First-principles data

r2SCAN meta-GGA gives Y2NiSi2 (C2/m) (remark: metallic, and in good metals electrons carry most of the heat) a K/μ of 1.51, a longitudinal speed of sound of 6.15 km/s, a transverse sound velocity of 3.65 km/s, an average acoustic velocity of 4.04 km/s, a θD of 451 K and a minimum lattice thermal conductivity of 1.1 W m⁻¹ K⁻¹.

r2SCAN shifted to the HSE06 gap predicts that Li2Ag3PuO6 (C2/m, monoclinic) has a theoretical absorption onset relative to the band gap of 0.30 eV, a photon energy hν at the 10 per micron onset of direct absorption of 2.20 eV, a direct contribution to the absorption coefficient at 589 nm of 2.9 per μm and a maximum theoretical PV efficiency for a 0.5-micrometer-thick absorber (direct absorption only) of 19.7 %.

r2SCAN with HSE06 band edges predicts that N incorporated on the O sublattice in Sn3O4 (P4_2/mbc, tetragonal) (site 8h at 0.1 0.62 0, in the growth that favours it most) (remark: further charges may be stable) has a formation energy (EF = Eg/2) of 1.40 eV.

r2SCAN+rVV10 predicts that C20H22O6 (C2, monoclinic) has an average QTAIM charge of C of 0.22 e, an average QTAIM charge of H of 0.11 e and an average QTAIM charge of O of -1.13 e.

r2SCAN meta-GGA predicts that Y2HfIr2In3 (Amm2) has an absorptive part of the interband relative permittivity at 0.5 eV of 101, an absorptive part of the interband relative permittivity at 0.75 eV of 61, an absorptive part of the interband relative permittivity at 1 eV of 42, an absorptive part of the interband relative permittivity at 1.25 eV of 36, an absorptive part of the interband relative permittivity at 1.5 eV of 26 and an absorptive part of the interband relative permittivity at 2 eV of 20.

r2SCAN meta-GGA gives La3Zn (Immm, orthorhombic) an unscreened Drude plasma frequency ħω_p of 3.65 eV, a minimum principal-axis bare plasma energy ħω_p,min of 3.59 eV, a first (lowest) plasmon energy of 10.93 eV, a plasmonic figure of merit −ε′/ε″ at 633 nm of 0.51, a solar absorptance αs (opaque) of 33 % and a visible light transmittance of a 10 nm film of 20 %.

r2SCAN meta-GGA predicts that La3MgAlTe7 (P6_3, hexagonal) has an Eg (r2SCAN, no SOC) of 1.75 eV.

HSE06 hybrid DFT gives C13H12ClNO (P-1, triclinic) a theoretical direct band gap of 4.41 eV and a theoretical band-gap energy (incl. SOC) of 4.39 eV.